Computed values

r2SCAN gives a WSi₂ contact on Si(001), with Er segregated at the interface a specific interfacial energy of 1.42 J m⁻². r2SCAN gives a TaSi₂ contact on Si(110), with Zr segregated at the interface a specific interfacial energy of 1.06 J m⁻². r2SCAN gives a Ta₂Si contact on AlGaN₂(0001̄) a specific interfacial energy of 1.60 J m⁻². r2SCAN gives an Yb₃Ge₅ contact on 6H-SiC(0001) a specific interfacial energy of 1.97 J m⁻². r2SCAN gives a ZrAs contact on AlGaN₂(101̄0) a specific interfacial energy of 1.19 J m⁻². r2SCAN predicts that MoSi2 on Si(001) has a specific interfacial energy of 1.71 J m⁻². r2SCAN gives a ZrVSi contact on GaN(0001) a specific interfacial energy of 0.87 J m⁻². r2SCAN predicts that a PdGa contact on diamond(110) has a specific interfacial energy of 4.55 J m⁻². r2SCAN gives Sb on Ge(001) a specific interfacial energy of 0.453 J m⁻². r2SCAN gives an AuSb₂ contact on Ge(110) a specific interfacial energy of 0.55 J m⁻². r2SCAN gives Mg2Au on Ge(001) a specific interfacial energy of 0.66 J m⁻². r2SCAN predicts that a Ta₂C contact on AlGaN₂(101̄0) has a specific interfacial energy of 0.78 J m⁻².